MoRh6Ga (P4/mmm, #123) was studied in DFT-r2SCAN, where its unit-cell volume (8 atoms) equals 111.3 Å³ and its volume per atom equals 13.91 Å³. Within SCAN+rVV10, HfTa2N (P4/nmm, #129) is found to have a unit-cell volume (Z = 2) of 117.5 Å³. C12H2F8N2S4 (P21/c, #14) was studied in r2SCAN+rVV10, where its unit-cell volume equals 707.8 Å³, its number of formula units Z equals 2 and its volume per atom equals 12.64 Å³. Ge2Si (P63/mmc, #194) was studied in SevenNet-0 (machine-learned potential), where its unit-cell volume equals 109.6 Å³ and its number of atoms in the cell equals 6. Ba5Bi2OS (P4/mmm, #123) was studied in DFT-HSE06, where its unit-cell volume equals 336.0 Å³ and its number of atoms in the cell equals 9. Within DFT-r2SCAN, Sc2TaN2 (P4/nmm) is found to have a unit-cell volume (Z = 2) of 130.7 Å³. Within DFT-PBE, SnSiGe2O8 (P2/m) is found to have a unit-cell volume of 119.7 Å³ and a number of formula units Z of 1. Sr4MnCuO6 (C2/m, #12) was studied in DFT-PBEsol, where its unit-cell volume equals 344.2 Å³ and its number of atoms in the cell equals 24. Sc2SbO2 (I4/mmm, #139) was studied in MACE-MPA-0 (machine-learned potential), where its unit-cell volume equals 167.5 Å³ and its number of formula units Z equals 2. Within DFT-PBEsol, Li5AgSb2O8 (P-4, #81) is found to have a unit-cell volume of 188.2 Å³ and a number of atoms in the cell of 16. Within DFT-PBEsol, TiAuAl (F-43m, #216) is found to have a unit-cell volume of 219.9 Å³, a number of atoms in the cell of 12 and a volume per atom of 18.33 Å³. rutile tungsten dioxide (P42/mnm, #136) was studied in DFT-PBE, where its unit-cell volume equals 67.40 Å³ and its number of atoms in the cell equals 6. Within DFT-r2SCAN, Zr4C3O (Pm-3m, #221) is found to have a unit-cell volume (8 atoms) of 102.2 Å³. Within optB88-vdW, Ta2WSnSe8 (P3m1, #156) is found to have a unit-cell volume of 282.3 Å³, a number of atoms in the cell of 12 and a volume per atom of 23.52 Å³. Within PET-OMAD-S (machine-learned potential), Cd2SeTe (R3m) is found to have a unit-cell volume (hexagonal axes) of 373.5 Å³ and a number of formula units Z of 3. Within PET-OMat-S (machine-learned potential), K3Mo2O7Br (P63/mmc, #194) is found to have a unit-cell volume of 516.9 Å³ and a number of formula units Z of 2.